| Compound | Space group | Theory | Result |
|---|---|---|---|
| rock-salt BaSe | Fm-3m | DFT (PBE) | volume of the conventional unit cell 296.9 Å³; number of formula units Z 4; volume per atom 37.11 Å³ |
| AlNaTe2 | Pna2_1 | r2SCAN+rVV10 | unit cell volume (Z = 4) 504.5 Å³; volume per atom 31.53 Å³ |
| β-lithium gallium oxide | - | SCAN | conventional cell volume (Z = 4) 171.0 Å³ |
| ZnNi2Sc | Fm-3m | DFT (r2SCAN) | unit-cell volume (16 atoms) 213.8 Å³ |
| BaB2GeO6 | R-3 | TM | volume of the unit cell (hexagonal axes) 352.7 Å³; number of atoms in the cell 30 |
| sulvanite-type copper niobium sulfide | - | RPBE | conventional cell volume 179.4 Å³; number of atoms in the cell 8 |
| Pt8Ti | I4/mmm | PET-MAD-S 1.6 (machine-learned potential) | unit-cell volume (18 atoms) 274.1 Å³; volume per atom 15.23 Å³ |
| SrPb2S3 | P-3m1 | DFT (r2SCAN) | conventional cell volume (6 atoms) 162.6 Å³ |